{"formula": "rock-salt scandium monosulfide", "xc": "optB88-vdW", "unit cell volume (8 atoms) [Å³]": 142.4}
{"formula": "Zn2TiSnO6", "sg": "R3", "xc": "PBE", "unit cell volume (hexagonal axes, Z = 3) [Å³]": 340.1}
{"formula": "CsBiS2", "sg": "R-3m", "xc": "PET-OMat-S (machine-learned potential)", "unit cell volume (hexagonal axes) [Å³]": 374.8, "number of atoms in the cell": 12, "volume per atom [Å³]": 31.24}
{"formula": "CsSbSTe", "sg": "R3m", "xc": "GAM", "unit cell volume (hexagonal axes) [Å³]": 439.5, "number of atoms in the cell": 12, "volume per atom [Å³]": 36.62}
{"formula": "Fe3Ga", "sg": "Immm", "xc": "LDA", "unit cell volume (8 atoms) [Å³]": 87.21}
{"formula": "Ca2ScSe3", "sg": "Immm", "xc": "r2SCAN", "unit cell volume [Å³]": 285.6, "number of formula units Z": 2}
{"formula": "high-temperature clinoenstatite (MgSiO3)", "sg": "C2/c", "xc": "PBEsol", "unit cell volume [Å³]": 432.9, "number of formula units Z": 8, "volume per atom [Å³]": 10.82}
{"formula": "alpha-germanium telluride", "sg": "R3m", "xc": "WC", "unit cell volume (hexagonal axes) [Å³]": 156.9, "number of formula units Z": 3, "volume per atom [Å³]": 26.16}
{"formula": "Hg3ZnTe4", "sg": "Amm2", "xc": "PBEsol", "unit cell volume [Å³]": 524.3, "number of formula units Z": 2}
{"formula": "TaNi3Ge2", "sg": "P63/mmc", "xc": "PET-OMat-S (machine-learned potential)", "unit cell volume (Z = 2) [Å³]": 157.8}
{"formula": "palladium(II) selenide", "sg": "P42/m", "xc": "PET-MAD-S 1.6 (machine-learned potential)", "unit cell volume (16 atoms) [Å³]": 318.5}
{"formula": "BePbAs2", "sg": "R3m", "xc": "r2SCAN", "unit cell volume (hexagonal axes) [Å³]": 283.5, "number of formula units Z": 3}